Calculated properties

r²SCAN with hybrid band edges gives amorphous Ta0.7Sr0.3O2.05 on Ge (remark: a learned potential made the glass; this method failed its lab check) a conduction-band edge of Ta0.7Sr0.3O2.05 above that of Ge of 2.226 eV and a valence-band edge of Ge above that of Ta0.7Sr0.3O2.05 of 3.285 eV.
r²SCAN+rVV10 with HSE06 band edges gives Fm-3m TiN(100) on P21/c Ag2SiS3(001) (remark: this method failed a lab check: a barrier's change between two metals on one substrate) an n-type Schottky barrier height of 0.0486 eV and a p-type Schottky barrier height of 2.46 eV.
r²SCAN with HSE06 band edges predicts that Hf2Pd on H-terminated diamond(001) (remark: this method failed its lab check) has an n-type Schottky barrier height of 4.86 eV and a p-type Schottky barrier height of 0.44 eV.
r²SCAN+rVV10 with HSE06 band edges gives the BaO-terminated cubic perovskite-structured BaZrO3(001)–Pd(111) interface an n-type Schottky barrier height of 2.60 eV.
r²SCAN with HSE06 band edges predicts that TiSi on top of InP(110) (remark: this method failed a lab check: a barrier's change between two contacts on one III–V crystal; this method failed a lab check: a barrier's change between two nitrides or other such compounds on Si or Ge) has an n-type Schottky barrier height of 0.21 eV and a p-type Schottky barrier height of 1.13 eV.
r²SCAN+rVV10 with HSE06 band edges gives CoSi2(111) on MgSe(100) (remark: this method failed a lab check: a barrier's change between two metals on one substrate) an n-type Schottky barrier height of 0.97 eV and a p-type Schottky barrier height of 1.57 eV.
r²SCAN+rVV10 with HSE06 band edges predicts that the orthorhombic perovskite-structured LaScO3(001)–Ti(0001) interface has an n-type Schottky barrier height of 1.09 eV.
r²SCAN+rVV10 with HSE06 band edges predicts that monolayer WSSe (S side down) on Sb(0001) (remark: this method failed a lab check: a barrier's change between two contacts, against spectra) has an n-type Schottky barrier height of 0.224 eV and a p-type Schottky barrier height of 1.706 eV.
r²SCAN with HSE06 band edges predicts that ZrSi2 on top of CdSe(0001) (remark: this method failed a lab check: a barrier's change between two contacts on one III–V crystal; this method failed a lab check: a barrier's change between two nitrides or other such compounds on Si or Ge) has an n-type Schottky barrier height of -0.40 eV and a p-type Schottky barrier height of 1.81 eV.
r²SCAN+rVV10 with HSE06 band edges predicts that Ta2Ni(110) on Si2CN4(100) (remark: this method failed a lab check: a barrier's change between two metals on one substrate) has an n-type Schottky barrier height of 3.18 eV and a p-type Schottky barrier height of 2.59 eV.
r²SCAN+rVV10 with HSE06 band edges predicts that the rock salt-structured CaO(110)–TiAl(101) interface has an n-type Schottky barrier height of 1.65 eV.
r²SCAN+rVV10 with HSE06 band edges predicts that BaNbO3(111) on GaF3(0001), fit 2 (remark: this method failed a lab check: a barrier's change between two metals on one substrate) has an n-type Schottky barrier height of 1.02 eV and a p-type Schottky barrier height of 6.74 eV.
r²SCAN with HSE06 band edges predicts that Ni2Si on top of ZnO(0001) (remark: this method failed its lab check) has an n-type Schottky barrier height of -0.87 eV and a p-type Schottky barrier height of 3.37 eV.
r²SCAN+rVV10 with HSE06 band edges gives Pd2Si(11-21) on SnO2(101) (remark: this method failed a lab check: a barrier's change between two metals on one substrate) an n-type Schottky barrier height of 0.0281 eV and a p-type Schottky barrier height of 2.82 eV.
r²SCAN+rVV10 with HSE06 band edges gives P63/mmc Zn(0001) on P-31m CaSb2O6(10-11) (remark: this method failed a lab check: a barrier's change between two metals on one substrate) an n-type Schottky barrier height of 1.09 eV and a p-type Schottky barrier height of 3.71 eV.
r²SCAN+rVV10 with HSE06 band edges gives WC(10-10) on SrHfO3(010) (remark: this method failed a lab check: a barrier's change between two metals on one substrate) an n-type Schottky barrier height of 3.03 eV and a p-type Schottky barrier height of 2.71 eV.
r²SCAN with HSE06 band edges gives W5Si3 on top of Si(111) an n-type Schottky barrier height of 0.449 eV and a p-type Schottky barrier height of 0.670 eV.
r²SCAN with HSE06 band edges gives ZrSi on top of InAs(001) (remark: this method failed a lab check: a barrier's change between two contacts on one III–V crystal; this method failed a lab check: a barrier's change between two nitrides or other such compounds on Si or Ge) an n-type Schottky barrier height of -0.41 eV and a p-type Schottky barrier height of 0.66 eV.
r²SCAN+rVV10 with HSE06 band edges gives WC(10-10) on AlN(10-10) (remark: this method failed a lab check: a barrier's change between two metals on one substrate) an n-type Schottky barrier height of 2.79 eV and a p-type Schottky barrier height of 2.85 eV.
r²SCAN with HSE06 band edges gives Be on BAs(001) (remark: this method failed a lab check: a barrier's change between two contacts on one III–V crystal; this method failed a lab check: a barrier's change between two nitrides or other such compounds on Si or Ge) an n-type Schottky barrier height of 1.09 eV and a p-type Schottky barrier height of 0.67 eV.
r²SCAN with HSE06 band edges gives Dy on top of AlGaSb2(110) (remark: this method failed a lab check: a barrier's change between two contacts on one III–V crystal; this method failed a lab check: a barrier's change between two nitrides or other such compounds on Si or Ge; 4f levels left out) an n-type Schottky barrier height of 0.226 eV and a p-type Schottky barrier height of 0.621 eV.
r²SCAN with HSE06 band edges predicts that Hf2Ga3 on top of AlGaSb2(110) (remark: this method failed its lab check) has an n-type Schottky barrier height of 0.36 eV and a p-type Schottky barrier height of 0.48 eV.
r²SCAN with HSE06 band edges gives TiNi3 on top of Ge(110) (remark: this method failed its lab check) an n-type Schottky barrier height of 0.35 eV and a p-type Schottky barrier height of 0.31 eV.
r²SCAN+rVV10 with HSE06 band edges gives Sr(111) on CaF2(110) (fluorite structure) an n-type Schottky barrier height of 1.91 eV.
r²SCAN+rVV10 with HSE06 band edges predicts that WC(10-10) on Cu2CdSiTe4(001) (remark: this method failed a lab check: a barrier's change between two metals on one substrate) has an n-type Schottky barrier height of 0.932 eV and a p-type Schottky barrier height of 0.208 eV.
r²SCAN with HSE06 band edges predicts that YH2 on top of InAs(001) (remark: this method failed its lab check) has an n-type Schottky barrier height of -0.37 eV and a p-type Schottky barrier height of 0.62 eV.
r²SCAN+rVV10 with HSE06 band edges predicts that CoGa(110) on AlGaN2(100) [wurtzite (11-20)] (remark: this method failed a lab check: a barrier's change between two metals on one substrate) has an n-type Schottky barrier height of 2.15 eV and a p-type Schottky barrier height of 2.23 eV.
r²SCAN+rVV10 with HSE06 band edges predicts that Pt(100) on KAlF4(001) (remark: this method failed a lab check: a barrier's change between two metals on one substrate) has an n-type Schottky barrier height of 6.91 eV and a p-type Schottky barrier height of 2.79 eV.
r²SCAN with HSE06 band edges gives PdBi2 on AlSb(001) (remark: this method failed its lab check) an n-type Schottky barrier height of 1.03 eV and a p-type Schottky barrier height of 0.54 eV.
r²SCAN+rVV10 with HSE06 band edges predicts that PtCoO2(01-12) on SnO2(100), fit 4 (remark: this method failed a lab check: a barrier's change between two metals on one substrate) has an n-type Schottky barrier height of -0.452 eV and a p-type Schottky barrier height of 3.31 eV.
r²SCAN+rVV10 with HSE06 band edges predicts that Na(110) on TiPtGe(110) (remark: this method failed a lab check: a barrier's change between two metals on one substrate) has an n-type Schottky barrier height of 1.22 eV and a p-type Schottky barrier height of 0.285 eV.
r²SCAN with HSE06 band edges gives PdSi on top of Si(110) (remark: this method failed its lab check) an n-type Schottky barrier height of 0.64 eV and a p-type Schottky barrier height of 0.48 eV.